First-principles data

With hybrid DFT (HSE06), we obtain for a Seᵢ center in 4M-YSeF a transition level (2-/0) above Ev of 2.08 eV and a transition level (2-/0) below Ec of 0.98 eV. With DFT (r2SCAN), we obtain for an Y_La center in amorphous La₂O₃ (mean over sites) (remark: the same calculation in HSE06 failed its lab check; a learned potential made the glass) a donor level (0/1+) above Ev of 0.04 eV and an acceptor level (1-/0) above Ev of 3.45 eV. With hybrid DFT (HSE06), we obtain for a W_Al center in amorphous LaAlO₃ (mean over sites) (remark: this method failed its lab check; a learned potential made the glass) a triple donor level (2+/3+) above Ev of 2.51 eV, a triple donor level (2+/3+) below Ec of 2.75 eV, a double donor level (1+/2+) above Ev of 3.22 eV, a double donor level (1+/2+) below Ec of 2.04 eV, a donor level (0/1+) above Ev of 3.53 eV and a donor level (0/1+) below Ec of 1.74 eV. Calculations on a V_O center in YOF [P2₁/c] with DD-RSH-CAM (remark: further charges may be stable) yield a double donor level (1+/2+) above Ev of 4.70 eV, a double donor level (1+/2+) below Ec of 3.91 eV, a donor level (0/1+) above Ev of 5.78 eV, a donor level (0/1+) below Ec of 2.83 eV, an acceptor level (1-/0) above Ev of 7.66 eV and an acceptor level (1-/0) below Ec of 0.95 eV. Calculations on an Osᵢ center in Os₂Mg₄LiH₁₃ [P6₃/mmc] with r2SCAN with HSE06 band edges (remark: further charges may be stable) yield a transition level (3+/4+) above Ev of 0.88 eV, a transition level (3+/4+) below Ec of 3.71 eV, a triple donor level (2+/3+) above Ev of 1.04 eV, a triple donor level (2+/3+) below Ec of 3.55 eV, a transition level (0/2+) above Ev of 2.49 eV and a transition level (0/2+) below Ec of 2.10 eV. Calculations on a Co_Rh center in delafossite RhCuO₂ with hybrid DFT (HSE06) yield an acceptor level (1-/0) above Ev of 0.84 eV and an acceptor level (1-/0) below Ec of 1.41 eV. With hybrid DFT (HSE06), we obtain for Ga vacancy in Ga2AlN3 [Imm2] (remark: further charges may be stable) a transition level (0/3+) above Ev of 0.91 eV, a transition level (0/3+) below Ec of 2.86 eV, an acceptor level (1-/0) above Ev of 1.87 eV, an acceptor level (1-/0) below Ec of 1.89 eV, a double acceptor level (2-/1-) above Ev of 2.09 eV and a double acceptor level (2-/1-) below Ec of 1.67 eV. With DFT (r2SCAN), we obtain for Si on Al's site next to interstitial O in α-Al2O3 [R-3c] a double donor level (1+/2+) above Ev of 0.15 eV, a transition level (1-/1+) above Ev of 3.07 eV and a transition level (3-/1-) above Ev of 6.60 eV. With DD-RSH-CAM, we obtain for a Li_Cd center in Ga₄CdSb₄Se [R3m] an acceptor level (1-/0) above Ev of 0.03 eV and an acceptor level (1-/0) below Ec of 0.88 eV. Calculations on a Cl_O center in GeS₂O₆ [P2₁/c] (site 4e at 0.3 0.72 0.59) with r2SCAN with HSE06 band edges yield a donor level (0/1+) above Ev of 2.63 eV, a donor level (0/1+) below Ec of 2.44 eV, an acceptor level (1-/0) above Ev of 4.07 eV and an acceptor level (1-/0) below Ec of 0.99 eV. With r2SCAN with HSE06 band edges, we obtain for a V_Ge center in BeAg₂GeSe₄ [I4̄] (remark: further charges may be stable) a double acceptor level (2-/1-) above Ev of 1.19 eV, a double acceptor level (2-/1-) below Ec of 0.51 eV, a triple acceptor level (3-/2-) above Ev of 1.44 eV and a triple acceptor level (3-/2-) below Ec of 0.26 eV. With r2SCAN with HSE06 band edges, we obtain for F on O's site in TmMoO4F [C2/m] (site 4i at 0.26 0 0.45) (remark: further charges may be stable; 4f levels left out) a donor level (0/1+) above Ev of 3.85 eV and a donor level (0/1+) below Ec of 1.36 eV. Calculations on a Gaᵢ center in yttrium gallium garnet (Ga₅Y₃O₁₂) with hybrid DFT (HSE06) (remark: further charges may be stable) yield a transition level (1+/3+) above Ev of 3.99 eV, a transition level (1+/3+) below Ec of 1.36 eV, a donor level (0/1+) above Ev of 5.32 eV and a donor level (0/1+) below Ec of 0.03 eV. Calculations on Si on Se's site in Mg2SiSe4 [Pnma] (site 8d at 0.17 0.52 0.25) with DD-RSH-CAM (remark: further charges may be stable) yield a transition level (2+/4+) above Ev of 0.49 eV, a transition level (2+/4+) below Ec of 3.08 eV, a double donor level (1+/2+) above Ev of 1.55 eV, a double donor level (1+/2+) below Ec of 2.01 eV, a donor level (0/1+) above Ev of 1.74 eV and a donor level (0/1+) below Ec of 1.83 eV. With r2SCAN with HSE06 band edges, we obtain for a F_S center in ordered ZnSe₀.₂₅S₀.₇₅ [R3m] (site 3a at 0 0 0.56) a transition level (1-/1+) above Ev of 2.00 eV and a transition level (1-/1+) below Ec of 0.72 eV. With hybrid DFT (HSE06), we obtain for a Nᵢ center in amorphous InGaZnO₄ (mean over sites) (remark: this method failed its lab check; a learned potential made the glass; often metastable) a double acceptor level (2-/1-) above Ev of 3.71 eV, a double acceptor level (2-/1-) below Ec of -1.02 eV, a triple acceptor level (3-/2-) above Ev of 2.78 eV, a triple acceptor level (3-/2-) below Ec of -0.09 eV, a transition level (3-/1-) above Ev of 3.24 eV and a transition level (3-/1-) below Ec of -0.55 eV.